Calculated properties

| formula | space group | functional | remark | ΔE_mix vs. Fm-3m PbSe and Fm-3m MgSe [meV/atom] |
|---|---|---|---|---|
| PbMg3Se4 | Pm-3m | revPBE | doubtful: it includes the strain energy of another functional's geometry | 116.4 |